DFT results

Pt2AuGe4 (C2/m) was studied in DFT-r2SCAN, where its unscreened Drude plasma energy equals 5.34 eV, its minimum unscreened ħω_p over polarizations equals 3.81 eV, its lowest plasmon excitation energy equals 16.84 eV, its −Re(ε)/Im(ε) at a wavelength of 633 nm equals 0.38, its solar absorptance at zero transmittance equals 35 % and its luminous transmittance T<sub>lum</sub> for a 10 nm thin film equals 22 %.

Within DFT-r2SCAN, In3Zr4SnTe4 (P-4m2) is found to have an elastic shear modulus of 55 GPa and an elastic modulus of 137 GPa.

Within r²SCAN+rVV10, PbNpO<sub>2</sub>(TeO<sub>3</sub>)<sub>2</sub> (C2/m) is found to have a mean atomic volume of 15.9 A^3/atom.

Hole carriers in CaIr<sub>2</sub>B<sub>2</sub> (Fddd) was studied in HSE06+SOC, where its Seebeck coefficient S at T = 300 K and doping concentration 1e+18 cm⁻³ equals 6 μV/K, its Seebeck coefficient S at T = 300 K and doping concentration 1e+19 cm⁻³ equals 6 μV/K, its Seebeck coefficient S at T = 300 K and doping concentration 1e+20 cm⁻³ equals 6 μV/K and its Seebeck coefficient S at T = 300 K and doping concentration 1e+21 cm⁻³ equals 13 μV/K.

InGaS<sub>2</sub>Se (Cm) (biaxially strained by +0.75% in the (001) plane) was studied in DFT-HSE06, where its maximum first-shell S–neighbour separation r<sub>max</sub> equals 2.524 angstrom and its out-of-plane strain normal to (001) equals -0.556 %.

Within r²SCAN+rVV10 with HSE06 band edges, H<sub>i</sub> in Nb<sub>2</sub>S<sub>9</sub> (P-1) is found to have an emission FWHM at 300 K for electron capture in charge state 0 of 0.25 eV.

Pm-3m CuAu3(111) on Pn-3m SiC2N4(111) was studied in r²SCAN+rVV10, where its shortest interatomic distance across the interface equals 1.87 angstrom and its potential step due to the interface dipole equals -0.11 eV.

Within r²SCAN+rVV10 shifted to the HSE06 gap, TcSbO<sub>2</sub>F<sub>8</sub> (P2<sub>1</sub>/c) is found to have a long-wavelength index of refraction of 1.69, an electronic dielectric constant of 2.86, a 589 nm refractive index of 1.73, a static electronic birefringence of 0.119, a Δn(589 nm) of 0.135 and an Abbe's number of 28.

Neutral Va<sub>Sr</sub> in Sr<sub>3</sub>NiRhO<sub>6</sub> (R-3c) (strontium chemical potential at its upper limit) was studied in r²SCAN+U, where its formation energy equals 6.87 eV.

Within MACE-MPA-0 (machine-learned potential), LiTaO<sub>2</sub> (P6<sub>3</sub>/mmc) is found to have a B<sub>0</sub> of 172 GPa.

YAu (Cmcm) was studied in DFT-r2SCAN, where its second-order elastic constant C<sub>44</sub> equals 32.1 GPa, its second-order elastic constant C<sub>55</sub> equals 47.6 GPa and its second-order elastic constant C<sub>66</sub> equals 2.2 GPa.

Ca<sub>2</sub>IrInN (P4/mmm) was studied in DFT-r2SCAN, where its formation energy per atom equals -0.65 eV per atom.

Within DFT-r2SCAN, BaCe<sub>2</sub>FeS<sub>5</sub> (I4/mcm) is found to have an average Bader charge of Ba of 1.53 e, an average Bader charge of Ce of 1.85 e, an average Bader charge of Fe of 1.03 e and an average Bader charge of S of -1.25 e.

MgTiPtCu (F-43m) was studied in PET-OMat-S (machine-learned potential), where its lowest zone-center optical phonon frequency (negative if imaginary) equals 88.45 cm-1.

Within PBEsol+DMFT, Ti2Ag (Fmmm) is found to have a largest local d moment surviving at long times in the paramagnet of 0.088 μ_B, a highest instantaneous on-site magnetic moment of the d electrons of 1.678 μ_B and a quasiparticle mass enhancement of 1.178.

TlC3H2Se (P-1) was studied in r²SCAN+SOC, where its r2SCAN+SOC band gap equals 1.45 eV.